ZnGaNO [Pca21] by r²SCAN -> unit cell volume 185.6 Å³, number of formula units Z 4